Simulation summary

Task: estimate the r2SCAN result for an excess electron self-trapped as a small polaron in FrSc(SeO4)2 (space group P-3, trigonal).
Answer: trapping energy 1.53 eV, energy level below the conduction band minimum 3.71 eV, strain energy of the distorted lattice 2.18 eV and hopping barrier 0.92 eV

Q: What does r2SCAN give for an excess electron self-trapped as a small polaron in MgB9N (space group R-3m, rhombohedral) (remark: no self-trapped carrier was found)?
A: The trapping energy is 0.00 eV.

Q: What does r2SCAN+rVV10 give for hole self-trapping in W3Se4S2 (space group P-6m2, hexagonal) (remark: The perfect crystal gains by a distortion that a defect or a carrier set off in another calculation, so it is probably unstable at 0 K, and these numbers are for the undistorted form; no self-trapped carrier was found)?
A: The trapping energy is 0.00 eV.

Q: What does r2SCAN give for hole self-trapping in LaGaOS2 (space group Pbcm, orthorhombic)?
A: The trapping energy is 0.31 eV, the height of the level above the top of the valence band is 1.22 eV and the strain energy of the distorted lattice is 0.91 eV.

Q: What does r2SCAN+rVV10 give for hole self-trapping in ordered Mg0.5Cd0.5Te (space group I-42d, tetragonal) (remark: no self-trapped carrier was found)?
A: The trapping energy is 0.00 eV.

Q: What does r2SCAN give for a self-trapped hole in CaCuN (space group P42/mmc) (remark: no self-trapped carrier was found)?
A: The trapping energy is 0.00 eV.

Task: estimate the r2SCAN result for an excess electron self-trapped as a small polaron in wurtzite beryllium telluride (remark: no self-trapped carrier was found).
Answer: trapping energy 0.00 eV

Task: estimate the r2SCAN result for an excess electron self-trapped as a small polaron in two-layer pseudowollastonite (calcium metasilicate) (space group C2/c, monoclinic) (remark: no self-trapped carrier was found).
Answer: trapping energy 0.00 eV

Task: estimate the r2SCAN+rVV10 result for hole self-trapping in ordered Mg0.125Cd0.875Te (space group F-43m, cubic) (remark: no self-trapped carrier was found).
Answer: trapping energy 0.00 eV